r2SCAN+U shifted to the HSE06 gap predicts that NiFe3V2(PO4)6 (P1) has a computed absorption onset relative to the band gap of 0.06 eV, a direct absorption onset at α = 10 μm⁻¹ of 1.92 eV, an α_dir(589 nm) of 2.8 per μm and a η_max of an ideal 0.5 μm thick solar cell (direct transitions only) of 23.5 %. r2SCAN+rVV10 shifted to the HSE06 gap predicts that LiLaTe2 (Pmmn) has a computed absorption onset relative to the band gap of 0.33 eV, a direct absorption onset at α = 10 μm⁻¹ of 2.71 eV, an α_dir(589 nm) of 3.8 per μm and a η_max of an ideal 0.5 μm thick solar cell (direct transitions only) of 23.1 %. r2SCAN+rVV10 shifted to the HSE06 gap gives K2SnP2 (Ibam) a computed absorption onset relative to the band gap of 0.33 eV, a direct absorption onset at α = 10 μm⁻¹ of 2.82 eV, an α_dir(589 nm) of 0.00 per μm and a η_max of an ideal 0.5 μm thick solar cell (direct transitions only) of 11.3 %. r2SCAN+U shifted to the HSE06 gap gives BaMn8O16 (P2/c) a computed absorption onset relative to the band gap of 0.01 eV, a direct absorption onset at α = 10 μm⁻¹ of 1.75 eV and a η_max of an ideal 0.5 μm thick solar cell (direct transitions only) of 29.5 %. r2SCAN shifted to the HSE06 gap with spin–orbit coupling gives PbHgI2 (R3m) a computed absorption onset relative to the band gap of 0.12 eV, a direct absorption onset at α = 10 μm⁻¹ of 2.55 eV, an α_dir(589 nm) of 3.1 per μm and a η_max of an ideal 0.5 μm thick solar cell (direct transitions only) of 26.7 %. r2SCAN+U shifted to the HSE06 gap predicts that Ca3Co2O6 (C2/c) has a computed absorption onset relative to the band gap of 0.11 eV, a direct absorption onset at α = 10 μm⁻¹ of 3.39 eV, an α_dir(589 nm) of 0.00 per μm and a η_max of an ideal 0.5 μm thick solar cell (direct transitions only) of 7.5 %. r2SCAN shifted to the HSE06 gap predicts that AgNbO3 (silver metaniobate) (Cmcm) has a computed absorption onset relative to the band gap of 0.05 eV, a direct absorption onset at α = 10 μm⁻¹ of 2.81 eV, an α_dir(589 nm) of 0.00 per μm and a η_max of an ideal 0.5 μm thick solar cell (direct transitions only) of 12.7 %. r2SCAN shifted to the HSE06 gap predicts that Ag2BiSbS4 (Imma) has a computed absorption onset relative to the band gap of 0.88 eV, a direct absorption onset at α = 10 μm⁻¹ of 1.91 eV, an α_dir(589 nm) of 21 per μm and a η_max of an ideal 0.5 μm thick solar cell (direct transitions only) of 11.1 %. r2SCAN+rVV10 shifted to the HSE06 gap gives PbTe (lead monotelluride) (P63/mmc) a computed absorption onset relative to the band gap of 0.32 eV, a direct absorption onset at α = 10 μm⁻¹ of 1.36 eV, an α_dir(589 nm) of 88 per μm and a η_max of an ideal 0.5 μm thick solar cell (direct transitions only) of 13.3 %. r2SCAN+rVV10 shifted to the HSE06 gap predicts that Ba2CaIn2As4 (C2/m) has a computed absorption onset relative to the band gap of 0.29 eV, a direct absorption onset at α = 10 μm⁻¹ of 1.91 eV, an α_dir(589 nm) of 14 per μm and a η_max of an ideal 0.5 μm thick solar cell (direct transitions only) of 19.5 %. r2SCAN shifted to the HSE06 gap gives TmAlCO (P63mc) (remark: 4f levels left out) a computed absorption onset relative to the band gap of 1.03 eV, a direct absorption onset at α = 10 μm⁻¹ of 3.67 eV, an α_dir(589 nm) of 0.00 per μm and a η_max of an ideal 0.5 μm thick solar cell (direct transitions only) of 1.3 %. r2SCAN shifted to the HSE06 gap gives LiCa2InGe2 (Pnma) a computed absorption onset relative to the band gap of 0.43 eV, a direct absorption onset at α = 10 μm⁻¹ of 1.46 eV, an α_dir(589 nm) of 48 per μm and a η_max of an ideal 0.5 μm thick solar cell (direct transitions only) of 4.7 %. r2SCAN+rVV10 shifted to the HSE06 gap gives Ag2OF3 (P-1) a computed absorption onset relative to the band gap of 0.04 eV, a direct absorption onset at α = 10 μm⁻¹ of 1.87 eV, an α_dir(589 nm) of 16 per μm and a η_max of an ideal 0.5 μm thick solar cell (direct transitions only) of 25.6 %. r2SCAN+U+rVV10 shifted to the HSE06 gap gives TlWBr3Cl3 (Cm) a computed absorption onset relative to the band gap of 0.52 eV, a direct absorption onset at α = 10 μm⁻¹ of 2.18 eV, an α_dir(589 nm) of 8.1 per μm and a η_max of an ideal 0.5 μm thick solar cell (direct transitions only) of 19.6 %. r2SCAN shifted to the HSE06 gap with spin–orbit coupling predicts that W3MoSe4S4 (P-6m2) has a computed absorption onset relative to the band gap of 0.72 eV, a direct absorption onset at α = 10 μm⁻¹ of 2.23 eV, an α_dir(589 nm) of 6.8 per μm and a η_max of an ideal 0.5 μm thick solar cell (direct transitions only) of 15.2 %. r2SCAN+rVV10 shifted to the HSE06 gap predicts that RbKPdS2 (Imm2) has a computed absorption onset relative to the band gap of 0.62 eV, a direct absorption onset at α = 10 μm⁻¹ of 3.21 eV, an α_dir(589 nm) of 0.00 per μm and a η_max of an ideal 0.5 μm thick solar cell (direct transitions only) of 4.3 %.